## cubic CoFeTi2 in #225
r2SCAN results
fractional change in magnetic moment per fractional change in volume: 3.11
B: 149 GPa